Calculated properties

Cr3KS5 (C2/m); r2SCAN; cell volume (36 atoms) 690.8 Å³
In2TeSe (P-3m1); r2SCAN+D3(BJ); cell volume 262.0 Å³; number of formula units Z 2
HgSr2AsSb (Cmc21); r2SCAN; cell volume 627.6 Å³; number of atoms in the cell 20
Al2IrFe (I4/mmm); r2SCAN; cell volume 409.3 Å³; number of formula units Z 8
GaGeO3 (P-31m); r2SCAN; cell volume 124.3 Å³; number of formula units Z 2
Zn6PAs3 (R-3m); LDA; cell volume (hexagonal axes) 565.7 Å³; number of formula units Z 3
α-quartz germania; PET-OMAD-S (machine-learned potential); cell volume (Z = 3) 122.5 Å³
PdTi5 (P4/mmm); PET-OMAD-S (machine-learned potential) (remark: doubtful: it relaxed to a cell whose proportions differ from the given one's by over 8%); cell volume 96.68 Å³; number of atoms in the cell 6
Al6LaSr (P-6m2); r2SCAN; cell volume 185.0 Å³; number of formula units Z 1
AlInZr2 (Cmmm); PBEsol; cell volume 160.6 Å³; number of atoms in the cell 8
niobium mononitride (NbN) (P-62m); PBEsol; cell volume (Z = 3) 67.06 Å³
ScKO2 (R-3m); r2SCAN; cell volume (hexagonal axes) 164.5 Å³; number of atoms in the cell 12
delta-AuSn (P63/mmc); HSE06; cell volume 92.02 Å³; number of formula units Z 2
alane (AlH3) (R-3c); PET-OMat-S (machine-learned potential); cell volume (hexagonal axes, Z = 6) 209.6 Å³
WTiSi2O8 (Imm2); PBEsol (remark: doubtful); cell volume (Z = 2) 223.1 Å³
A15 Ti3Ir (Pm-3n); BEEF-vdW; cell volume 126.4 Å³; number of atoms in the cell 8; volume per atom 15.79 Å³
Ni2RhFe (P4/mmm); PBEsol; cell volume 46.21 Å³; number of formula units Z 1
NbNiCuAl (F-43m); r2SCAN; cell volume (Z = 4) 216.4 Å³
Zn2Au (Fm-3m); optPBE-vdW; cell volume (Z = 4) 231.5 Å³; volume per atom 19.29 Å³
molybdenum diarsenide (MoAs2) (P-6m2); HSE06; cell volume (Z = 1) 55.65 Å³
IrNiCu (P3m1); PET-OMat-S (machine-learned potential); cell volume 38.09 Å³; number of formula units Z 1; volume per atom 12.70 Å³
Mg2Ge (P-62m); r2SCAN+SOC; cell volume 178.8 Å³; number of atoms in the cell 9
Sr7In3O2 (Cmmm); r2SCAN; cell volume 688.1 Å³; number of formula units Z 2; volume per atom 28.67 Å³
Al3GaZn6O12 (Cm); PBE; cell volume (44 atoms) 485.3 Å³; volume per atom 11.03 Å³